## Ni8AlSi2 (Immm)
r²SCAN results
optical reflectivity R at 450 nm: 51 %
optical reflectivity R at 550 nm: 64 %
optical reflectivity R at 633 nm: 67 %
optical reflectivity R at 650 nm: 68 %

## Sc3InSn2 (C2/c)
r²SCAN results
optical reflectivity R at 450 nm: 55 %
optical reflectivity R at 550 nm: 54 %
optical reflectivity R at 633 nm: 54 %
optical reflectivity R at 650 nm: 54 %

## SrMgCu10 (Pmmm)
r²SCAN results
optical reflectivity R at 450 nm: 58 %
optical reflectivity R at 550 nm: 64 %
optical reflectivity R at 633 nm: 72 %
optical reflectivity R at 650 nm: 73 %

## Ru2PtGa3 (Cmmm)
r²SCAN results
optical reflectivity R at 450 nm: 44 %
optical reflectivity R at 550 nm: 48 %
optical reflectivity R at 633 nm: 48 %
optical reflectivity R at 650 nm: 48 %